Sr8Sb5Br (I-4) / r2SCAN+rVV10 / average Sr Bader charge: 1.39 e / average Sb Bader charge: -2.03 e / average Br Bader charge: -0.93 e
C10H12Cu2N10O2 (P21/c) / r2SCAN+rVV10 / average Cu Bader charge: 1.16 e / average C Bader charge: 1.15 e / average O Bader charge: -1.21 e / average N Bader charge: -1.35 e / average H Bader charge: 0.18 e
Bi5Ru2O12 (C2/m) / r2SCAN / average Bi Bader charge: 2.00 e / average Ru Bader charge: 1.91 e / average O Bader charge: -1.15 e
Au2GaBi2 (C2/m) / r2SCAN / average Au Bader charge: -0.68 e / average Ga Bader charge: 0.60 e / average Bi Bader charge: 0.38 e
Sr3LaSi8 (P-4m2) / r2SCAN / average Sr Bader charge: 1.34 e / average La Bader charge: 1.46 e / average Si Bader charge: -0.68 e
CaMnB4 (Cmmm) / r2SCAN / average Ca Bader charge: 1.35 e / average Mn Bader charge: 0.77 e / average B Bader charge: -0.53 e
Ni5Pt4Cu (C2/m) / r2SCAN / average Ni Bader charge: 0.34 e / average Pt Bader charge: -0.50 e / average Cu Bader charge: 0.32 e
Co3Zn2Ga2 (R-3m) / r2SCAN / average Co Bader charge: -0.28 e / average Zn Bader charge: 0.18 e / average Ga Bader charge: 0.24 e
La3MgAl8 (R3m) / r2SCAN / average La Bader charge: 1.07 e / average Mg Bader charge: 1.45 e / average Al Bader charge: -0.58 e
Ti3V2B6 (Cmmm) / r2SCAN / average Ti Bader charge: 1.46 e / average V Bader charge: 0.96 e / average B Bader charge: -1.05 e
MgCuAgAu (P4/nmm) / r2SCAN / average Mg Bader charge: 1.61 e / average Cu Bader charge: -0.19 e / average Ag Bader charge: -0.32 e / average Au Bader charge: -1.10 e
NaAgF4 (I4/mcm) / r2SCAN / average Na Bader charge: 0.92 e / average Ag Bader charge: 1.54 e / average F Bader charge: -0.61 e
PdCu14As (Amm2) / r2SCAN / average Pd Bader charge: -0.35 e / average Cu Bader charge: 0.04 e / average As Bader charge: -0.25 e
La2Pt9Al (Cmmm) / r2SCAN / average La Bader charge: 1.77 e / average Pt Bader charge: -0.62 e / average Al Bader charge: 2.06 e
PtV3O9 (C2/c) / r2SCAN / average Pt Bader charge: 1.74 e / average V Bader charge: 2.26 e / average O Bader charge: -0.95 e
MgGaF5 (Immm) / r2SCAN / average Mg Bader charge: 1.82 e / average Ga Bader charge: 2.25 e / average F Bader charge: -0.81 e